With r2SCAN, we obtain for orthorhombic YAuAs2 (Cmce) a resistivity times mean free path along worst axis of 199 ×10⁻¹⁶ Ω m².